First-principles data

* Si3Ge channel with an a-Zn0.6Al0.4O1.2 dielectric: DFT (r2SCAN) (remark: a learned potential made the glass; this method failed its lab check) insulator density 4.020 g/cm3, ε_inf (insulator) 3.100